DFT results

With r²SCAN+rVV10, we obtain for NaMn2CoPH5 [I4mm] a max. AM spin splitting of 0.67 eV, an average AM spin splitting of 0.278 eV and a stabilization energy of the best altermagnetic state over the best non-altermagnetic state of 14.0 meV per magnetic atom.
Calculations on AgMgPdSn [F-43m] with PET-OMAD-S (machine-learned potential) (remark: without LO-TO splitting) yield a top zone-centre optical mode of 222 cm⁻¹.
Calculations on CsGeBrCl2 [Pna2_1] with r²SCAN yield a magnetization M of 0.00 μB/atom.
Calculations on CuGa2PS6 [Cc] with LDA yield a mass density of 3.66 g/cm^3.
Calculations on Cu3OI [Pm-3m] with r²SCAN (remark: doubtful: it includes the strain energy of another functional's geometry) yield a ΔH_f of -0.06 eV atom⁻¹.
Calculations on NaGe2AsCl14 [P-31c] with HSE06 yield a computed lowest direct bandgap of 2.90 eV.
With r²SCAN+rVV10, we obtain for Tl2AgSbS4 [Cc] a bulk modulus of 20 GPa.
Calculations on CrTaO4 [Cmmm] with PBE yield a θ_D from the mean sound velocity of 553.0 K.
With PET-OMAD-S (machine-learned potential), we obtain for TaW2Ti [Pmmm] a ΔH_f of -0.02 eV atom⁻¹.
With GW (G₀W₀@PBE), we obtain for zinc-blende BeTe (+2.25% biaxial strain in the (001) plane) a computed E_gap of 2.50 eV. In experiments on unstrained BeTe (F-43m), the band gap is 2.8 eV.
Calculations on spinel CdGa2O4 [Fd-3m] with r²SCAN yield a mass density of 6.57 g/cm^3, a formation energy with respect to competing phases of -12 meV per atom and a cohesive energy (E_coh) of 4.45 eV atom⁻¹. As measured, CdGa2O4 (Fd-3m) has a density of 6.62 g/cm³ (spinel, X-ray density).
With r²SCAN+U, we obtain for ZnNiF4 [Cmmm] a magnetization M of 0.00 μB/atom.